[r2SCAN+rVV10] L12 AgPt3 (Pm-3m, No. 221): unit cell volume (Z = 1) = 61.64 Å³
[DFT (PBEsol)] FeSn2 (Fmmm): unit cell volume = 435.2 Å³, number of formula units Z = 8